Simulation summary

Calculations on wurtzite-derived Mg2SbN3 (space group Cmc21) with r2SCAN meta-GGA yield a crystal density of 4.35 g/cm³, a formation energy ΔEcp relative to the most competing phases of -14 meV/atom and an E_coh of 3.92 eV/atom.
With HSE06 hybrid DFT, we obtain for CsYbBr3 (space group Pnma) a calculated band-gap energy of 3.08 eV.
With r2SCAN meta-GGA, we obtain for CsNaBe2F6 (space group P21) a crystal density of 3.05 g/cm³, a formation energy ΔEcp relative to the most competing phases of 39 meV/atom and an E_coh of 4.79 eV/atom.
Calculations on PtBrCl (space group P-1) with r2SCAN+rVV10 yield a mean atomic volume of 25.1 Å³ per atom.